Simulation summary

According to r2SCAN+rVV10, NbCl5 [P-1] (gap: HSE06, wavelength: 589, thickness: 500) has a theoretical Kane energy at the minimum direct band gap of 0.01 eV.
At the r2SCAN+rVV10 level, hexagonal InGaO3 shows a theoretical Kane energy at the minimum direct band gap of 3.14 eV.